DFT results

Q: What does r²SCAN+rVV10 give for PuCl4 (#65)?
A: The hole effective mass along [100] is 1.7 mₑ, the hole effective mass along the b axis is 11 mₑ and the mh* along c is 12 mₑ.

Q: What does r²SCAN+rVV10 give for LuNbO4(010) [C2/c] grown on ZrO2(001) [P4_2/nmc]?
A: The ideal work of separation (W_sep) is 2.93 J/m^2, the shortest film–substrate distance is 2.28 Å and the interface dipole is -0.0890 eV.

Q: What does DFT (r2SCAN) give for NaPaF6 (Fm-3m)?
A: The closest Pa–F contact distance is 2.10 Å and the closest Na–F contact distance is 2.28 Å.

Task: estimate the r²SCAN+D3(BJ)-ATM result for Hf2ZrTaS8 (#12).
Answer: density of states N(E) averaged over approximately EF ± 0.4 eV 0.306 states/eV per atom